First-principles data

SnSiO4 [C2, #5]; PBEsol+D3 (remark: doubtful: it relaxed to a cell whose proportions differ from the given one's by over 8%); unit cell volume 372.3 Å³; number of formula units Z 4
Rb3TaO4 [I-42m]; r²SCAN; unit-cell volume (16 atoms) 365.6 Å³